Calculated properties

Compound & Symmetry & Case & Functional & Result & measured \\
\hline
tetragonal KCrTe & P4/nmm, no. 129 & - & r2SCAN+rVV10 & ρ 4.20 g cm⁻³; formation energy ΔEcp relative to the most competing phases 141 meV per atom; E_coh 3.01 eV/atom & - \\
cubic CsBi2F7 & Fm-3m, no. 225 & - & hybrid DFT (HSE06) & calculated energy gap 2.49 eV & - \\
rutile TiO2 & P42/mnm & - & DFT (PBEsol) & orientationally averaged electronic relative permittivity εr,∞ 7.957; zero-frequency electronic refractive index (directional average) 2.821 & electronic permittivity 7.37 (rutile, weighted mean over directions), refractive index 2.903 (rutile, at 589 nm, higher of two principal indices) \\
tetragonal Ba2CuWO6 & I4/mmm, no. 139 & - & DFT (PBEsol) & spin polarization near EF -64.06 % & - \\
orthorhombic LuBN & Cmcm, no. 63 & - & DFT (PBE) & ρ 10.01 g cm⁻³; formation energy ΔEcp relative to the most competing phases 62 meV per atom; E_coh 6.46 eV/atom; density of states at the Fermi energy 0.21 per eV per atom & - \\
BN & - & sheet, +2.4% biaxial strain in its plane & GFN1-xTB (tight binding) & lowest optical phonon frequency at Γ (imaginary shown as negative) 712.0 cm^-1 & - \\
orthorhombic LiAgS & Cmme, no. 67 & - & DFT (r2SCAN) & ρ 4.49 g cm⁻³; formation energy ΔEcp relative to the most competing phases 19 meV per atom; E_coh 3.27 eV/atom & - \\
cubic Rb2LiLuCl6 & Fm-3m, no. 225 & - & DFT (PBE) & ρ 3.35 g cm⁻³; formation energy ΔEcp relative to the most competing phases 5 meV per atom; E_coh 3.72 eV/atom & - \\
hexagonal UPdSb & P63mc, no. 186 & - & DFT (r2SCAN) & energy released on reaction with ice 2.01 eV per molecule & - \\
BiSbSeTe2 & - & atomically thin sheet, two layers, turned 180°, Te over Se & r2SCAN+D3(BJ) & adhesion energy between the two layers 0.308 J m⁻² & - \\
MgIn2SnAs4 & I-42m & - & r2SCAN, of the electrons alone, at long wavelengths & birefringence Δn 0.056; optical index n 3.310 & - \\
cubic YThRu2 & Pm-3m, no. 221 & - & r2SCAN+rVV10 & ρ 10.46 g cm⁻³; formation energy ΔEcp relative to the most competing phases 40 meV per atom; E_coh 6.41 eV/atom; density of states at the Fermi energy 0.47 per eV per atom & - \\